Computed values

At the r2SCAN+rVV10 level, Cr(O2)F4 [P-1, No. 2] shows a mean Bader charge on chromium atoms of 2.24 e, a mean Bader charge on oxygen atoms of 0.06 e and a mean Bader charge on fluorine atoms of -0.59 e.

According to HSE06+SOC, electrons in MgZnSnO4 [Imma, No. 74] has a maximum PF/τ at room temperature of 2.2 ×10¹⁰ W/(m K² s), a maximum PF/τ at 600 K of 6.2 ×10¹⁰ W/(m K² s) and a maximum PF/τ at 900 K of 11 ×10¹⁰ W/(m K² s).

At the r2SCAN+rVV10 level, Ba3YScS6 [R-3c, No. 167] (calculated at 300 K) shows a median mean free path of heat carriers of 34 nm, a median group velocity of heat-carrying phonons of 2.5 km/s and a τ_median of heat-conducting phonons of 12 ps.

At the LDA level, Rb5InC2O6F2 [Pm, No. 6] (remark: doubtful) shows an electron band mass of 1.12 mₑ.

According to r2SCAN+rVV10, C10H16MnO9S [P21, No. 4] has an average QTAIM atomic volume of Mn of 10.3 Å³, an average QTAIM atomic volume of H of 4.0 Å³, an average QTAIM atomic volume of C of 9.0 Å³, an average QTAIM atomic volume of O of 15.9 Å³ and an average QTAIM atomic volume of S of 24.1 Å³.

At the optPBE-vdW level, Pt2PdTeSe5 [Cm] (remark: doubtful) shows a density of states N(E) averaged over approximately E_F ± 0.2 eV of 0.312 states/eV per atom.

According to r2SCAN with HSE06 band edges, the hydrogen interstitial (H(i)) in low-pressure magnesium boron nitride (in the growth environment that most promotes this defect) has a defect formation energy at the valence band maximum (q = +1) of -0.89 eV and a defect formation energy at the valence band maximum (q = -1) of 3.42 eV.

According to r2SCAN+rVV10, CsBiHg2S4 [I222, No. 23] has an energy above the ground-state hull of 96 meV per atom, an atomisation energy per atom of 2.65 eV per atom, a mass per unit volume of 5.83 g/cc and a SOC-corrected formation energy of -0.478 eV per atom.

According to HSE06, Ca2Ir [Fm-3m, No. 225] has a calculated electronic band gap of 0.00 eV.

At the r2SCAN+rVV10 level, the cubic LaZn(111)/trigonal hafnium disulfide (0001) interface (remark: this method failed a lab check: work of separation) shows a W_sep of 1.52 J/m^2.

At the r²SCAN level, ZnPdO3 [R-3] shows a conduction-band effective mass parallel to the ab plane of 2.0 mₑ and a m_e* along c of 1.1 mₑ.

According to r2SCAN+SOC, Pd3Ag2Sb [Cmmm, No. 65] has a density of states N(E) averaged over approximately E_F ± 0.4 eV of 0.387 states/eV per atom.

According to r²SCAN, an ordered PbSe0.4Te0.6(11-20) slab [R-3m, No. 166] (4.5 Å thick film) has a surface EA of 3.34 eV.

At the r2SCAN+rVV10 shifted to the HSE06 gap level, CsYZn2Cl8 [R-3, No. 148] shows a refractive index for 589 nm light polarised normal to the c axis of 1.77 and an index of refraction for c-polarized light (589 nm) of 1.78.

At the r²SCAN level, omega-niobium shows a ρλ product along the least favorable axis of 9.08 ×10⁻¹⁶ Ω m².

At the r²SCAN level, Pd3VS4 [P-43m, No. 215] shows a V_zz(V) of 0.00 ×10²¹ V/m², a V_zz(S) of -8.94 ×10²¹ V/m², an EFG asymmetry (S) of 0.00, a magnitude of e²qQ/h at the S site of 15.0 MHz and a highest nuclear quadrupole resonance frequency of sulfur of 7.50 MHz.